First-principles data

Q: What does r2SCAN+D3(BJ) give for HfNbIn in I4mm?
A: The density of states within about 0.4 eV of the Fermi level is 0.917 states/eV per atom.

Q: What does r2SCAN give for LaPtAu in C2/m (remark: metallic, and in good metals electrons carry most of the heat)?
A: The bulk over shear modulus is 4.82, the longitudinal sound speed is 3.18 km/s, the transverse sound speed is 1.28 km/s, the mean sound speed is 1.45 km/s, the Debye temperature is 152 K and the minimum lattice thermal conductivity is 0.40 W/(m K).

Q: What does r2SCAN give for LaCu₂AlSi in P4/nmm?
A: The mean Bader basin volume (La) is 21.1 Å³, the mean Bader basin volume (Cu) is 18.4 Å³, the mean Bader basin volume (Al) is 12.6 Å³ and the mean Bader basin volume (Si) is 18.5 Å³.

Task: estimate the BEEF-vdW result for VMoS₂Se₂ in R3m (under biaxial strain of -2.4% in the (0001) plane).
Answer: net moment 0.14 μB per atom

Q: What does r2SCAN give for ScHfCo₂ in Fm3̄m?
A: The elastic constant (C11) is 249 GPa, the elastic constant (C12) is 73.9 GPa and the elastic constant (C44) is 76.2 GPa.

Task: estimate the r2SCAN+rVV10 with HSE06 band edges result for Mg on Al's site in LiAlTe2 in I-42d (in the growth that favours it most) (remark: further charges may be stable).
Answer: formation energy with Fermi level at valence band top (charge +1) 1.10 eV, formation energy with Fermi level at valence band top (charge 0) 1.04 eV and formation energy with Fermi level at valence band top (charge -1) 1.59 eV

Task: estimate the r2SCAN result for V₆InSi in Pm3̄.
Answer: field gradient Vzz (V) 2.36 ×10²¹ V/m², field gradient's asymmetry (V) 0.44, quadrupole coupling size (V) 2.97 MHz, highest NQR line (V) 0.624 MHz, field gradient Vzz (In) 0.71 ×10²¹ V/m² and field gradient's asymmetry (In) 0.23

Q: What does PET-OMAD-S (machine-learned potential) give for Ba₂CuO₃ in Immm?
A: The volume is 16.7 Å³ per atom.

Task: estimate the r2SCAN result for a (101) slab of CuHg₂BSe₄ in I4̄2m.
Answer: surface energy 0.25 J/m²

Task: estimate the r2SCAN+rVV10 result for ZnSiF6·6H2O in R-3.
Answer: electron density of states mass 0.53 m_e, effective density of conduction states at 300 K 9.8e+18 per cm³, distance to the next conduction band 3.74 eV, hole mass 9.8 m_e, hole density of states mass 19 m_e and effective density of valence states at 300 K 2e+21 per cm³

Q: What does r2SCAN give for β-GaAlO₃ (T/K = 300)?
A: The median free path (heat carriers) is 71 nm, the median speed (heat carriers) is 4.2 km/s and the median lifetime (heat carriers) is 15 ps.

Q: What does r2SCAN give for La2Cu2O5 in Pbam (+2.4% biaxial strain in the (001) plane)?
A: The density of states within about 0.4 eV of the Fermi level is 0.244 states/eV per atom, the energy relative to the unstrained cell is 10.27 meV/atom and the mean in-plane stress, positive in tension is 5.102 GPa.

Q: What does r2SCAN give for CaAg6Zn6 in Immm?
A: The electrons per atom (filled shells, Ag 4d) is 9.9, the band centre from the Fermi level (filled shells, Ag 4d) is -5.14 eV, the electrons per atom (filled shells, Zn 3d) is 10 and the band centre from the Fermi level (filled shells, Zn 3d) is -7.73 eV.

Task: estimate the r2SCAN result for CaPdAgIn in F4̄3m.
Answer: electrons per atom (filled shells, Pd 4d) 9.5, band centre from the Fermi level (filled shells, Pd 4d) -2.72 eV, electrons per atom (filled shells, Ag 4d) 9.8, band centre from the Fermi level (filled shells, Ag 4d) -5.20 eV, electrons per atom (filled shells, In 5s) 1.4 and band centre from the Fermi level (filled shells, In 5s) -5.68 eV

Q: What does r2SCAN give for HfVInC in P6₃mc?
A: The permittivity at 633 nm (ε1) is 6.3 and the permittivity at 633 nm (ε2) is 23.

Q: What does r2SCAN give for Ca₃PdGe₃ in Cmcm?
A: The elastic constant (C44) is 41.1 GPa, the elastic constant (C55) is 49.9 GPa and the elastic constant (C66) is 29.8 GPa.